| formula | symmetry | functional | volume [Å3/atom] |
|---|---|---|---|
| tetragonal Ba₃Ge₄Te | I4/mcm, no. 140 | r²SCAN+rVV10 | 33.1 |
| ZrB | Pnma | r²SCAN | 13.6 |